DFT results

1. Ga₂TeSe [R3m]: r2SCAN+rVV10 cell volume (hexagonal axes) 329.4 Å³, number of atoms in the cell 12
2. Ga₂Ni₂La [I4/mmm]: DFT (PBEsol) cell volume V 171.3 Å³, number of atoms in the cell 10
3. Ga₂Cu₄AuAgTe₈ [Imm2]: HSE06 hybrid DFT unit cell volume 883.5 Å³, number of formula units Z 2
4. BaMoCoP2 [I-4m2]: r2SCAN meta-GGA unit cell volume (Z = 2) 198.8 Å³, volume per atom 19.88 Å³
5. Li₂SiAs₂ [P2₁2₁2₁]: r2SCAN+rVV10 unit-cell volume (20 atoms) 379.4 Å³
6. zinc-blende SiGe [F4̄3m]: MACE-MPA-0 (machine-learned potential) cell volume 173.6 Å³, number of atoms in the cell 8, volume per atom 21.70 Å³
7. BiCaBa₂P [P6̄m2]: r2SCAN meta-GGA volume of the conventional unit cell (Z = 1) 190.0 Å³
8. Mo₂W₂Ta [Fmm2]: PET-OMAD-S (machine-learned potential) cell volume V (20 atoms) 317.8 Å³
9. CsCl-type RuV: BEEF-vdW volume of the unit cell (Z = 1) 27.28 Å³
10. VTaSbTe₆ [P3̄]: r2SCAN+rVV10 volume of the conventional unit cell (54 atoms) 1585 Å³, volume per atom 29.36 Å³
11. ZnLiPdCa [R3m]: SOGGA volume of the conventional unit cell (hexagonal axes, Z = 3) 235.9 Å³
12. rock-salt rubidium bromide [Fm3̄m]: MACE-MPA-0 (machine-learned potential) volume of the conventional unit cell (8 atoms) 342.5 Å³
13. Nb₂TaCa₄LiO₁₂ [I4/mmm]: DFT (PBEsol) conventional cell volume (Z = 2) 494.0 Å³, volume per atom 12.35 Å³
14. AuLa₂LiO₂Se₂ [P4̄m2]: DFT (PBEsol) unit cell volume 148.9 Å³, number of formula units Z 1
15. Ba2SnTiO6 [Pmm2]: DFT (PBE) volume of the unit cell (10 atoms) 140.8 Å³, volume per atom 14.08 Å³
16. GaInSbAs [P3m1]: PET-MAD-S 1.6 (machine-learned potential) unit-cell volume (4 atoms) 114.7 Å³